TaS2 in #194
functional: r2SCAN+rVV10
remark: has imaginary modes
minimum phonon frequency (negative if imaginary): -17 cm-1
maximum phonon frequency: 397 cm-1

SrYAuSe3 in #11
functional: r2SCAN+rVV10
remark: has imaginary modes
minimum phonon frequency (negative if imaginary): -17 cm-1
maximum phonon frequency: 229 cm-1
highest LO phonon frequency at Γ: 226 cm-1

SrNbO2N in Ima2
functional: r²SCAN
remark: has imaginary modes
minimum phonon frequency (negative if imaginary): -83 cm-1
maximum phonon frequency: 991 cm-1
highest LO phonon frequency at Γ: 991 cm-1

CaBi2S2F4 in #139
functional: r²SCAN
remark: has imaginary modes
minimum phonon frequency (negative if imaginary): -76 cm-1
maximum phonon frequency: 432 cm-1
highest LO phonon frequency at Γ: 431 cm-1